Calculated properties

tetragonal Cs₃Rh₆Bi₂As₄ (I4/mmm) was studied in r²SCAN, where its ω_p,mid/ω_p,min equals 3.9.